DFT results

Crystal; Space group; Theory; Remark; Net moment [μB/formula unit]
monoclinic ZrSc4MgN6; C2/m; r²SCAN; -; 0.00
tetragonal Co3Fe2Mn; P4/mmm; PBEsol+SOC; -; 13.55
CeAg2In; Fm-3m; r²SCAN; -; 0.00
trigonal Ni2Co3Rh; P3m1; PBEsol; another spin order may be lower; 6.84
tetragonal Fe2RuCa3O9; P4/mmm; vdW-DF-cx; another spin order may be lower; 7.15
Sc3SbO7; Cmcm; HSE06; -; 0.00
FeB; Cmcm; LDA; -; 1.08
cubic Fe4N; Pm-3m; PW91; -; 8.15